Computed values

Formula  Space group  Case  Functional  Result
hexagonal Bi2CrHf6  P-62m, No. 189  -  r2SCAN  logarithmic volume derivative of the magnetic moment 2.03; bulk modulus (K) 104 GPa
orthorhombic Ca2BiO6As  Cmc2_1, No. 36  electrons  r²SCAN + SOC  thermopower at 900 K for a doping level of 1e+18 cm⁻³ -687 μV/K; thermopower at 900 K for a doping level of 1e+19 cm⁻³ -488 μV/K; thermopower at 900 K for a doping level of 1e+20 cm⁻³ -290 μV/K; thermopower at 900 K for a doping level of 1e+21 cm⁻³ -93 μV/K
CsTlIrF6  P312  -  r2SCAN  F-site Vzz 15.5 ×10²¹ V/m²
tetragonal InZn4Ag3La2  P-4m2, No. 115  -  r2SCAN  volume-normalised absorption cross-section of a small spherical particle in water over 400–700 nm 27 μm²/μm³; volume-normalised absorption cross-section of a small spherical particle in water over 700–1350 nm 5.0 μm²/μm³
trigonal WV2Se4S2  P3m1, No. 156  -  r²SCAN+rVV10  E_form -0.8 eV per atom
HfWNbC3  P3m1  N substituting for C (next to 3 Hf and 3 W), 16.7% N  PBEsol+DMFT  largest paramagnetic-state d-shell local moment at long times 0.060 μB; largest instantaneous d-electron local moment 1.654 μB
monoclinic CsSbTe4  P2_1/m, No. 11  -  Boltzmann equation in r²SCAN+rVV10  mean relative phonon linewidth at 300 K (BTE, r2SCAN) 8.40 %
TiNiAg  I4mm  -  r2SCAN  E_form -0.2 eV per atom
orthorhombic Pt2Ru  Immm, No. 71  -  r2SCAN  ε″ (interband, 0.5 eV) 141; ε″ (interband, 0.75 eV) 89; ε″ (interband, 1 eV) 64; ε″ (interband, 1.25 eV) 61; ε″ (interband, 1.5 eV) 55; ε″ (interband, 2 eV) 34
triclinic Ga2CuSeS3  P1, No. 1  -  HSE06  largest unsigned sphere-projected magnetic moment among copper sites 0.42 μB; largest unsigned sphere-projected magnetic moment among selenium sites 0.16 μB
Ca2Cu4SeS3  Cm  -  SevenNet-l3i5+D3(BJ) (machine-learned potential)  frequency of the lowest Γ-point optical mode (negative values denote imaginary frequencies) 55.84 cm^-1
orthorhombic PtIrW2  Cmmm, No. 65  -  OFR2  E_form -0.2 eV per atom
monoclinic Ce4BaS8  C2/m, No. 12  -  r²SCAN+rVV10  E_form -2.2 eV per atom
Cs2B12H12  Fm-3  -  r2SCAN  conduction-band Fröhlich electron–phonon coupling constant 3.24; electron-polaron binding energy Eb 56 meV; electron polaron effective mass 1.1 m_e; averaged LO-phonon energy ELO 17 meV
hexagonal WN(10-10) on cubic TiW(100) [bcc (100)]  -  -  r²SCAN+rVV10  work of separation W_sep 3.68 J m-2; shortest nearest-neighbour distance across the interface 1.95 Å; ΔΦ (WN relative to TiW) 1.19 eV
orthorhombic InMg5Y6  Cmmm, No. 65  -  r2SCAN  stiffness matrix element C44 50.2 GPa; stiffness matrix element C55 49.9 GPa; stiffness matrix element C66 13.6 GPa